DFT results

Cu4HfS4 (#121) / r2SCAN / bulk modulus B: 80 GPa
Al3As2P (#119) / GFN1-xTB (tight binding) / bulk modulus B: 68 GPa
ClIn5Se5 (#11) / r2SCAN+rVV10 / bulk modulus B: 37 GPa
Ga2In2N3Sb (#38) / HSE06 / bulk modulus B: 71 GPa
NbNi6Zr (#187) / r2SCAN / bulk modulus B: 210 GPa
As2AuSr2 (#12) / r2SCAN+rVV10 / bulk modulus B: 55 GPa
MoNb6Rh (#65) / HSE06 / bulk modulus B: 211 GPa
AlCuHg2S4 (#82) / r2SCAN / bulk modulus B: 71 GPa
FePd2Se2 (#72) / r2SCAN / bulk modulus B: 94 GPa
SbSe3Si2Y6 (#12) / r2SCAN+rVV10 / bulk modulus B: 73 GPa
MgZn2Cr3O8 (R-3m) / r2SCAN+U / bulk modulus B: 189 GPa
Ca2MnGaO5 (Ima2) / r2SCAN+U / bulk modulus B: 136 GPa